tetragonal yttrium iron silicide (YFe4Si6) (space group I-42m) by r2SCAN => plasma energy ħω_p 0.19 eV, √⟨v_F²⟩ 0.99 ×10⁵ m/s, lowest free-carrier plasma energy 0.18 eV, maximum Drude plasma frequency 0.20 eV
rhombohedral Pt2AsTe (space group R3m) by r²SCAN+rVV10 => plasma energy ħω_p 5.97 eV, √⟨v_F²⟩ 8.69 ×10⁵ m/s, ρ0 × λ 12.6 ×10⁻¹⁶ Ω m², lowest free-carrier plasma energy 4.33 eV, maximum Drude plasma frequency 6.64 eV, resistivity–mean free path product along the best axis 10.4 ×10⁻¹⁶ Ω m²
LaPdAl3 (space group I-4m2) by r2SCAN => plasma energy ħω_p 4.61 eV, √⟨v_F²⟩ 6.15 ×10⁵ m/s, ρ0 × λ 15.1 ×10⁻¹⁶ Ω m², lowest free-carrier plasma energy 4.51 eV, maximum Drude plasma frequency 4.79 eV, resistivity–mean free path product along the best axis 13.1 ×10⁻¹⁶ Ω m²
orthorhombic LaAgSn2 intermetallic (space group Cmcm) by r2SCAN => plasma energy ħω_p 3.37 eV, √⟨v_F²⟩ 5.85 ×10⁵ m/s, ρ0 × λ 28.3 ×10⁻¹⁶ Ω m², lowest free-carrier plasma energy 2.14 eV, maximum Drude plasma frequency 4.11 eV, resistivity–mean free path product along the best axis 20.7 ×10⁻¹⁶ Ω m²
tetragonal CaRhBN (space group P4/nmm) by r2SCAN => plasma energy ħω_p 4.81 eV, √⟨v_F²⟩ 7.10 ×10⁵ m/s, ρ0 × λ 16.0 ×10⁻¹⁶ Ω m², lowest free-carrier plasma energy 0.52 eV, maximum Drude plasma frequency 5.88 eV, resistivity–mean free path product along the best axis 10.7 ×10⁻¹⁶ Ω m²
hexagonal sodium lithium ruthenium oxide (NaLi2Ru6O12) (space group P-6) by r2SCAN => plasma energy ħω_p 2.22 eV, √⟨v_F²⟩ 2.51 ×10⁵ m/s, ρ0 × λ 29.3 ×10⁻¹⁶ Ω m², lowest free-carrier plasma energy 0.43 eV, maximum Drude plasma frequency 3.79 eV, resistivity–mean free path product along the best axis 10.4 ×10⁻¹⁶ Ω m²
monoclinic niobium cobalt boride (NbCo2B) (space group P2_1/c) by r2SCAN => plasma energy ħω_p 1.25 eV, √⟨v_F²⟩ 1.19 ×10⁵ m/s, ρ0 × λ 41.1 ×10⁻¹⁶ Ω m², lowest free-carrier plasma energy 1.17 eV, maximum Drude plasma frequency 1.31 eV, resistivity–mean free path product along the best axis 37.3 ×10⁻¹⁶ Ω m²
tetragonal ZrIr4Zn2Ga intermetallic (space group P4/mmm) by r2SCAN => plasma energy ħω_p 4.90 eV, √⟨v_F²⟩ 8.68 ×10⁵ m/s, ρ0 × λ 18.1 ×10⁻¹⁶ Ω m², lowest free-carrier plasma energy 4.71 eV, maximum Drude plasma frequency 5.27 eV, resistivity–mean free path product along the best axis 15.6 ×10⁻¹⁶ Ω m²
orthorhombic Gd3Pt intermetallic (space group Pnma) by r2SCAN => plasma energy ħω_p 1.59 eV, √⟨v_F²⟩ 1.87 ×10⁵ m/s, ρ0 × λ 40.0 ×10⁻¹⁶ Ω m², lowest free-carrier plasma energy 1.52 eV, maximum Drude plasma frequency 1.71 eV, resistivity–mean free path product along the best axis 35.4 ×10⁻¹⁶ Ω m²
LaAu2Ge2 (space group I4/mmm) by r2SCAN => plasma energy ħω_p 4.91 eV, √⟨v_F²⟩ 8.42 ×10⁵ m/s, ρ0 × λ 17.5 ×10⁻¹⁶ Ω m², lowest free-carrier plasma energy 4.77 eV, maximum Drude plasma frequency 5.17 eV, resistivity–mean free path product along the best axis 15.3 ×10⁻¹⁶ Ω m²
tetragonal Sr6P3O2 (space group I4/mmm) by r²SCAN+rVV10 => plasma energy ħω_p 1.42 eV, √⟨v_F²⟩ 1.99 ×10⁵ m/s, ρ0 × λ 51.1 ×10⁻¹⁶ Ω m², lowest free-carrier plasma energy 0.53 eV, maximum Drude plasma frequency 1.70 eV, resistivity–mean free path product along the best axis 36.0 ×10⁻¹⁶ Ω m²
orthorhombic HfWMn intermetallic (space group Imma) by r2SCAN => plasma energy ħω_p 3.00 eV, √⟨v_F²⟩ 3.61 ×10⁵ m/s, ρ0 × λ 20.3 ×10⁻¹⁶ Ω m², lowest free-carrier plasma energy 1.70 eV, maximum Drude plasma frequency 3.49 eV, resistivity–mean free path product along the best axis 15.0 ×10⁻¹⁶ Ω m²
orthorhombic Y2Pd3Ga5 intermetallic (space group Ibam) by r2SCAN => plasma energy ħω_p 2.86 eV, √⟨v_F²⟩ 3.47 ×10⁵ m/s, ρ0 × λ 23.1 ×10⁻¹⁶ Ω m², lowest free-carrier plasma energy 2.53 eV, maximum Drude plasma frequency 3.37 eV, resistivity–mean free path product along the best axis 16.9 ×10⁻¹⁶ Ω m²
tetragonal BaAuInSn2 intermetallic (space group I4mm) by r2SCAN => plasma energy ħω_p 5.16 eV, √⟨v_F²⟩ 9.28 ×10⁵ m/s, ρ0 × λ 18.1 ×10⁻¹⁶ Ω m², lowest free-carrier plasma energy 3.64 eV, maximum Drude plasma frequency 5.77 eV, resistivity–mean free path product along the best axis 14.8 ×10⁻¹⁶ Ω m²
orthorhombic SrAg6Zn6 intermetallic (space group Immm) by r2SCAN => plasma energy ħω_p 5.95 eV, √⟨v_F²⟩ 8.57 ×10⁵ m/s, ρ0 × λ 12.6 ×10⁻¹⁶ Ω m², lowest free-carrier plasma energy 5.80 eV, maximum Drude plasma frequency 6.05 eV, resistivity–mean free path product along the best axis 12.1 ×10⁻¹⁶ Ω m²
Ti4Co7Ge6 (space group Im-3m) by r2SCAN => plasma energy ħω_p 1.22 eV, √⟨v_F²⟩ 1.16 ×10⁵ m/s, ρ0 × λ 41.5 ×10⁻¹⁶ Ω m², degree of spin polarization of the current 93 %